Computed values

We ran HSE06 on AuBiOTe (Cmme) (at 1.5 GPa) and found that its calculated band gap is 0.50 eV.